Calculations on Pb2BiTaO6 in C2/m (-2% equibiaxial strain in (100)) with GGA-PBEsol yield a distance from Pb to its farthest first-shell neighbor of 2.583 Å and a perpendicular strain ε_⊥ along the (100) normal of 1.601 %.